Simulation summary

With r2SCAN+rVV10, we obtain for Cs$_2$BaCl$_4$ (space group Pbam) a volume per atom of 39.1 Å³/atom. With rev-vdW-DF2, we obtain for HgSnS (space group Cmcm) (at 1 GPa) a volume per atom of 25.7 Å³/atom. Calculations on GaAl3P3Sb (space group Amm2) with PBEsol yield a volume per atom of 22.3 Å³/atom. With r2SCAN, we obtain for ZnCdNbN$_3$ (space group Cm) a volume per atom of 14.0 Å³/atom.